Calculated properties

We ran PBEsol on Pd2Si (space group P-62m) and found that its cell volume is 125.4 Å³ and its number of atoms in the cell is 9.

When Al2SeS (space group P-6m2) is calculated with LDA, the volume of the unit cell (8 atoms) is 179.1 Å³.

When Ni2Pd3PtSi3 (space group Amm2) is calculated with PBEsol, the unit cell volume is 233.6 Å³ and the number of atoms in the cell is 18.

When PtNiSi2 (space group Pmn2_1) is calculated with SevenNet-0 (machine-learned potential), the cell volume (8 atoms) is 110.3 Å³.

We ran HSE06 on YLaRbKTeS3 (space group Pm) and found that its conventional cell volume (8 atoms) is 247.8 Å³.

When Co2AsO6 (space group P4_2/mnm) is calculated with PBE, the unit-cell volume is 163.6 Å³ and the number of atoms in the cell is 18.

We ran r2SCAN on Bi2PbK2 (space group Ibam) and found that its unit-cell volume (Z = 4) is 880.1 Å³.

When AuScS2 (space group P63/mmc) is calculated with r2SCAN+rVV10, the volume of the unit cell (Z = 2) is 179.0 Å³.

When Zn3HgS4 (space group P3m1) is calculated with PBEsol, the volume of the unit cell is 165.4 Å³ and the number of formula units Z is 1.

We ran PBEsol on full-Heusler SnCo2Ti and found that its volume of the conventional unit cell (Z = 4) is 216.4 Å³ and its volume per atom is 13.52 Å³.

We ran r2SCAN on Zr2MoGe2 (space group P4/mbm) and found that its cell volume is 178.6 Å³ and its number of formula units Z is 2.

We ran r2SCAN+rVV10 on CsRb3Br4 (space group Pm-3m) and found that its unit cell volume is 337.2 Å³ and its number of formula units Z is 1.

When HfZnTeO6 (space group P312) is calculated with r2SCAN, the volume of the unit cell (9 atoms) is 107.0 Å³ and the volume per atom is 11.89 Å³.

When Y2Ag2Cd3 (space group C2/m) is calculated with r2SCAN+rVV10, the volume of the unit cell (Z = 2) is 311.6 Å³.

When Ir5Ni3Ge4 (space group Pmm2) is calculated with PBEsol, the unit cell volume is 161.1 Å³ and the number of atoms in the cell is 12.

When CeMg2Si2-type Pd2BaAs2 is calculated with r2SCAN, the volume of the unit cell (5 atoms) is 111.5 Å³.